Simulation summary

Task: estimate the LDA result for tetragonal LaPdGa₂Si (I4mm).
Answer: cell volume 185.8 Å³, number of atoms in the cell 10 and volume per atom 18.58 Å³